Calculated properties

Compound & Symmetry & System & Theory & Remark & Result \\
\hline
half-Heusler SnAlLi & - & - & r2SCAN shifted to the HSE06 gap & - & linear absorption coefficient (direct transitions, 589 nm) 59 per μm; ideal solar cell efficiency η (thickness L = 0.5 μm, direct absorption) 3.6 % \\
Ca2TiIr3 & P63/mmc & - & r2SCAN meta-GGA & - & average Bader charge of Ca 1.32 e; average Bader charge of Ti 1.37 e; average Bader charge of Ir -1.34 e \\
MoSi2(110)/MoS2 monolayer junction & - & - & r2SCAN+rVV10 & - & rigid work of separation 0.805 J m⁻²; sheet-to-surface distance 2.65 Å; contact work function 4.16 eV; vacuum level with the sheet relative to that without it 0.482 eV \\
NbMnO4 & Pm & - & r2SCAN+U & - & logarithmic derivative of the magnetic moment with respect to volume 0.12; bulk modulus 84.9 GPa \\
MoP2O7 & C2/c & - & r2SCAN+U & - & formation energy -2.33 eV/atom \\
ordered Ga0.5Al0.5Sb & I-42d & - & r2SCAN+rVV10 & - & atomic volume 28.8 Å^3/atom \\
TcCrOF5 & P2/c & (001) surface & r2SCAN+U & may be polar & E_surf 0.96 J m⁻² \\
InIr5Mg2Si2 & P4/mbm & 193Ir Mössbauer resonance & r2SCAN meta-GGA & - & average isomer shift relative to Ir metal -0.59 mm/s \\
NaSbP2S6 & P21 & - & r2SCAN meta-GGA & - & 46 component of the elastic stiffness tensor in Voigt notation 1.6 GPa \\
V2RuPaO8 & Cmmm & - & r2SCAN+U shifted to the HSE06 gap & - & theoretical absorption onset relative to the band gap 0.04 eV; ideal solar cell efficiency η (thickness L = 0.5 μm, direct absorption) 29.2 % \\
Rb3HIBr & C2/m & - & r2SCAN+rVV10 & - & theoretical Eg (direct) 3.20 eV; theoretical energy gap including spin-orbit interaction 2.92 eV \\
cobalt tellurite & Pnma & - & r2SCAN meta-GGA & - & formation energy -1.10 eV/atom \\
BiZn2Ba2SbF2 & P4mm & - & PET-MAD-S 1.6 (machine-learned potential) & - & min. optical phonon freq. at Γ (imag. as negative) 49.26 cm-1 \\
Al2AgLa2 & C2/m & - & r2SCAN meta-GGA & - & La 5d partial density of states at the Fermi level per eV per La atom 0.94; La 4f partial density of states at the Fermi level per eV per La atom 0.094; Ag 4d partial density of states at the Fermi level per eV per Ag atom 0.067; Al 3p partial density of states at the Fermi level per eV per Al atom 0.63 \\
Ag2SiS3 & Cc & - & PET-OMat-S+D3(BJ) (machine-learned potential) & - & atomic volume 20.6 Å^3/atom \\
PdCo2SiO4 & Fmm2 & - & LDA+U & - & magnetization M 0.75 μ_B/atom \\